Calculated properties

HSE12 run on CaGa2S2Se2 (space group Cccm) finished: lowest optical phonon at the zone centre (negative if imaginary) = 52.79 cm⁻¹
DFT-PBEsol run on LuCu2GeP (space group I4mm) finished: energy of formation = -0.53 eV per atom
DFT-r2SCAN run on CeAu2Al2 (space group P4/nmm) finished: shear modulus = 40.9 GPa, Young's modulus = 108 GPa, Poisson ratio = 0.32, density = 9.57 g/cm³, hydrostatic bulk modulus = 101 GPa, universal anisotropy index = 0.40
r²SCAN+rVV10 run on C11H5F4NO (space group P-1) finished: mean electron mass = 5.60 electron masses
DFT-r2SCAN run on Sc2Ru12Si7 (space group P-6) finished: resistivity times mean free path along worst axis = 45.2 ×10⁻¹⁶ Ω m²
DFT-HSE06 run on Ag3TlGa2Se6 (space group I-4) finished: volume = 26.5 Å³ per atom
r²SCAN with spin–orbit coupling run on CuGaTeSe (space group Cc) (remark: The undoped crystal's own electrons and holes change the coefficient by 10 μV/K or more up to 10¹⁹ per cm³ at 900 K, and the second set's often at heavier doping and lower temperature too. Those values hang on the gap, and on giving electrons and holes the same relaxation time. r2SCAN usually makes a gap too narrow. HSE06 gives these bands a gap of 1.26 eV) finished: undoped conductivity over relaxation time (best conducting, 300 K) = 6.9e-06 ×10¹⁸ per Ω m s, undoped conductivity over relaxation time (best conducting, 600 K) = 0.0082 ×10¹⁸ per Ω m s, undoped conductivity over relaxation time (best conducting, 900 K) = 0.11 ×10¹⁸ per Ω m s, undoped conductivity over relaxation time (second, 300 K) = 6.2e-06 ×10¹⁸ per Ω m s, undoped conductivity over relaxation time (second, 600 K) = 0.0073 ×10¹⁸ per Ω m s, undoped conductivity over relaxation time (second, 900 K) = 0.10 ×10¹⁸ per Ω m s
DFT-HSE06 run on BaZrTe3 (space group Pnma) finished: volume = 33.9 Å³ per atom
HSE06 with spin–orbit coupling run on Li2MgSi (space group P-43m), p-type conduction finished: highest power factor over relaxation time (300 K) = 38 ×10¹⁰ W/(m K² s), highest power factor over relaxation time (600 K) = 78 ×10¹⁰ W/(m K² s), highest power factor over relaxation time (900 K) = 120 ×10¹⁰ W/(m K² s)
r²SCAN shifted to the HSE06 gap run on Fr2NaAl3F12 (space group R-3m) finished: refractive index at long wavelengths = 1.45, electronic permittivity = 2.11, refractive index at 589 nm = 1.46, birefringence at long wavelengths = 0.003, birefringence at 589 nm = 0.003, Abbe number = 110
DFT-r2SCAN run on ThAm2O6 (space group P-3m1) finished: reflectance (450 nm) = 14 %, reflectance (550 nm) = 11 %, reflectance (633 nm) = 9 %, reflectance (650 nm) = 8 %
DFT-r2SCAN run on FeCo2B (010) surface (space group Pnma) finished: surface energy = 2.80 J/m²
HSE06 with spin–orbit coupling run on NaSr3TaO6 (space group R-3c), free carriers (electrons) finished: Seebeck coefficient at 900 K (doping 1e+18 per cm³) = -747 μV/K, Seebeck coefficient at 900 K (doping 1e+19 per cm³) = -549 μV/K, Seebeck coefficient at 900 K (doping 1e+20 per cm³) = -350 μV/K, Seebeck coefficient at 900 K (doping 1e+21 per cm³) = -154 μV/K
r²SCAN+rVV10 run on ThTl4Po4 (space group C2/m) finished: volume = 38.0 Å³ per atom
PET-OMat-S (machine-learned potential) run on Mo4Cr (space group I4/m) finished: volume = 15.0 Å³ per atom
DFT-r2SCAN run on SrPdCuGa2 (space group I-4m2) finished: nearest neighbours (Cu–Ga) = 2.50 Å, nearest neighbours (Pd–Ga) = 2.50 Å, nearest neighbours (Sr–Pd) = 3.34 Å
DFT-HSE06 run on C15 TiCo2 (space group Fd-3m), +1% biaxial strain in the (110) plane finished: lowest optical phonon at the zone centre (negative if imaginary) = -94.56 cm⁻¹
DFT-r2SCAN run on Cd3HgTe4 (space group Pmm2), Zn substituting for Cd (site 2 of 2), 1 in 12 finished: lattice constant a = 4.621 Å, lattice constant b = 9.237 Å, lattice constant c = 6.529 Å, mean distance from the doped site to its 4 nearest neighbours = 2.673 Å, change in volume per atom = -1.304 %
r²SCAN+rVV10 run on GaGeSe3 (space group P-31m) finished: vibrational free energy (50 K) = 28 meV/atom, vibrational free energy (100 K) = 23 meV/atom, vibrational free energy (200 K) = 1 meV/atom, vibrational free energy (298 K) = -32 meV/atom, vibrational free energy (600 K) = -176 meV/atom, vibrational free energy (1000 K) = -427 meV/atom
MACE-MPA-0 (machine-learned potential) run on TiGe (space group Cmcm), fixed ZrGe cell finished: lowest optical phonon at the zone centre (negative if imaginary) = 88.56 cm⁻¹
r²SCAN+U run on RaPuO4(OH)·H2O (space group P-1) finished: calculated least direct gap = 2.42 eV, calculated band gap with spin-orbit coupling = 1.87 eV
DFT-r2SCAN run on rock-salt CaS finished: vibrational free energy (50 K) = 37 meV/atom, vibrational free energy (100 K) = 35 meV/atom, vibrational free energy (200 K) = 22 meV/atom, vibrational free energy (298 K) = -3 meV/atom, vibrational free energy (600 K) = -118 meV/atom, vibrational free energy (1000 K) = -331 meV/atom
r²SCAN+rVV10 run on V2O5 (space group C2/m) finished: energy above hull = 15 meV/atom, cohesive energy = 5.94 eV/atom, density = 3.50 g/cm³ [measured: V2O5 (Pmmn): density = 3.352 g/cm³ (295.8 K); V2O5 (orthorhombic, Pmmn): cohesive energy = 3802 kJ/mol (atomization energy at 0 K)]
DFT-r2SCAN run on PdF4 (space group Fdd2) finished: highest phonon frequency = 687 cm-1, highest longitudinal phonon frequency at gamma = 687 cm-1, mean phonon frequency = 322 cm-1, Debye temperature of the mean phonon frequency = 617 K, widest phonon gap = 80 cm-1, zero point energy = 59.9 meV/atom
r²SCAN+rVV10 run on Ba2GaSe4 (space group P2_1/c) finished: electron mass (along b) = 0.26 m_e, electron mass (at 13° from [10−1]) = 4.7 m_e, electron mass (at 12° from [101]) = 6.6 m_e
DFT-r2SCAN run on MoRh5 (space group P-62m) (remark: metallic, and in good metals electrons carry most of the heat) finished: electronic thermal conductivity by Wiedemann Franz at 300 K = 43 W/(m K), bulk over shear modulus = 2.28, longitudinal sound speed = 6.17 km/s, transverse sound speed = 3.25 km/s, mean sound speed = 3.63 km/s, Debye temperature = 449 K, minimum lattice thermal conductivity = 1.2 W/(m K)
DFT-r2SCAN run on Mg3Ni2CuIn3 (space group P-62m) finished: field gradient Vzz (Mg) = -0.91 ×10²¹ V/m², field gradient's asymmetry (Mg) = 0.62, quadrupole coupling size (Mg) = 4.40 MHz, highest NQR line (Mg) = 1.24 MHz, field gradient Vzz (Ni) = 1.46 ×10²¹ V/m², field gradient's asymmetry (Ni) = 0.00
r²SCAN+rVV10 run on La6SbAs3Se2 (space group C2/m), Sb-121 Moessbauer spectrometry finished: isomer shift against InSb (Sb) = 1.07 mm/s, quadrupole coupling (Sb) = 0.72 mm/s, field gradient Vzz (Sb) = -1.64 ×10²¹ V/m², field gradient's asymmetry (Sb) = 0.05
DFT-r2SCAN run on CaTa2O6 (space group P-31m) finished: mean electron mass = 2.10 electron masses
DFT-PBEsol run on LaPdNiZn (space group R3m) finished: density of states within about 0.2 eV of the Fermi level = 0.489 states/eV per atom, mean Fermi velocity = 4.398 10⁵ m/s, shear modulus (Hill average) = 32.34 GPa, Young's modulus (Hill average) = 86.41 GPa, elastic constant C11 = 143.7 GPa, elastic constant C12 = 65.14 GPa
r²SCAN+rVV10 run on AgCuGa2Te2Se2 (space group C2) finished: mean phonon frequency (Ag) = 83 cm-1, mean phonon frequency (Cu) = 116 cm-1, mean phonon frequency (Ga) = 166 cm-1, mean phonon frequency (Te) = 121 cm-1, mean phonon frequency (Se) = 152 cm-1
DFT-r2SCAN run on Cu3Au4Zn2 (space group C2/m) finished: states at the Fermi level per eV per atom of its element (Cu 3d) = 0.084, states at the Fermi level per eV per atom of its element (Au 5d) = 0.061, states at the Fermi level per eV per atom of its element (Zn 3d) = 0.005